Calculations on Y$_3$CSb (Cmmm) with DFT (r2SCAN) yield a resistivity times mean free path along worst axis of 33.2 ×10⁻¹⁶ Ω m².
Calculations on La2Pd4AgP3 (P-4m2) with DFT (r2SCAN) yield a resistivity times mean free path along worst axis of 35.7 ×10⁻¹⁶ Ω m².
Calculations on Sc6Ni2Ge (Immm) with DFT (r2SCAN) yield a resistivity times mean free path along worst axis of 51.7 ×10⁻¹⁶ Ω m².
Calculations on V$_2$AuGa (P4/mmm) with DFT (r2SCAN) yield a resistivity times mean free path along worst axis of 32.0 ×10⁻¹⁶ Ω m².
Calculations on Zr2AuZn2 (C2/m) with DFT (r2SCAN) yield a resistivity times mean free path along worst axis of 23.0 ×10⁻¹⁶ Ω m².
With DFT (r2SCAN), we obtain for Sr$_3$Rh$_7$Cu$_2$ (R$\bar{3}$m) a resistivity times mean free path along worst axis of 22.4 ×10⁻¹⁶ Ω m².
With DFT (r2SCAN), we obtain for Ta$_3$Ni$_7$ (P$\bar{1}$) a resistivity times mean free path along worst axis of 32.5 ×10⁻¹⁶ Ω m².
With DFT (r2SCAN), we obtain for Y$_2$Cr$_2$C$_3$ (C2/m) a resistivity times mean free path along worst axis of 53.6 ×10⁻¹⁶ Ω m².
With DFT (r2SCAN), we obtain for La$_2$Au$_3$Sn (Pmm2) a resistivity times mean free path along worst axis of 36.3 ×10⁻¹⁶ Ω m².
Calculations on CaLa$_2$MgO (P4/mmm) with r2SCAN+rVV10 yield a resistivity times mean free path along worst axis of 24.3 ×10⁻¹⁶ Ω m².
Calculations on ScAgZn$_4$ (P6/mmm) with DFT (r2SCAN) yield a resistivity times mean free path along worst axis of 15.0 ×10⁻¹⁶ Ω m².
With DFT (r2SCAN), we obtain for LaRu$_2$SiP (I4mm) a resistivity times mean free path along worst axis of 23.0 ×10⁻¹⁶ Ω m².
Calculations on Ca$_4$PtAu (C2/c) with DFT (r2SCAN) yield a resistivity times mean free path along worst axis of 33.8 ×10⁻¹⁶ Ω m².
With DFT (r2SCAN), we obtain for Sr$_3$Pt$_7$Zn$_2$ (R$\bar{3}$m) a resistivity times mean free path along worst axis of 31.9 ×10⁻¹⁶ Ω m².
Calculations on Ag$_2$AuSn$_2$ (P$\bar{1}$) with DFT (r2SCAN) yield a resistivity times mean free path along worst axis of 17.6 ×10⁻¹⁶ Ω m².
Calculations on Sc$_6$As$_2$Te$_3$S (C2/m) with DFT (r2SCAN) yield a resistivity times mean free path along worst axis of 56.3 ×10⁻¹⁶ Ω m².